Calculated properties

At the DFT-PBE level, NbCrN2 (niobium chromium nitride) (space group P-6m2) shows a cell volume of 38.69 Å³ and a number of formula units Z of 1. According to DFT (r2SCAN), Ba2AlPaO6 (barium aluminum protactinium oxide) (space group Fm-3m) has a cell volume of 566.4 Å³ and a number of atoms in the cell of 40.